compound & symmetry & theory & E$_{f}$ [eV per atom] \\
\hline
NiPt$_{2}$ & C2/m & r2SCAN & -0.09 \\